First-principles data

CuRhAl12 [R-3] by TM => DOS within ~0.4 eV of E_F 0.367 states/eV per atom
LaAuGa6 [P4/mmm], under 20 GPa by PBEsol => V/N 16 Å³/atom
a-Si0.68Mg0.32Ox by r²SCAN+rVV10 (remark: a learned potential made the glass) => density ρ 2.529 g/cm³, Young's modulus E 75.429 GPa, ⟨CN_cation⟩ 4.164, mean bond distance 1.757 angstrom, energy of formation ΔE_f -2.963 eV/atom
La2AgZn [Fm-3m] by r²SCAN => CIE 1976 lightness 81, CIELAB red-green coordinate a* -6, b* 2, C* 6
C22H19NOSe [P1], at 3 GPa by HSE06+D3(BJ) => lowest zone-center optical phonon frequency (negative if imaginary) 43.15 cm⁻¹
RhSbS3 [Pnma], at T = 600 K by r²SCAN => median group velocity of heat-carrying phonons along the direction of lowest thermal conductivity 1.5 km/s, median relaxation time τ of the heat carriers in the most thermally resistive direction 12 ps
Cs2KYBr6 [Fm-3m], +2.4% biaxial strain in the (001) plane by B3PW91 => theoretical minimum direct band gap 5.808 eV
Sr2PdZn4Ge3 [P-4m2] by r²SCAN => number of electrons in occupied 4p states per Ge atom 4.0, Ge 4p-band center vs. E_F (occupied states) -2.79 eV